Cu₂ZnSnS₂Se₂ (#42) / r2SCAN+D3(BJ)-ATM / volume of the conventional unit cell (Z = 4) 676.0 Å³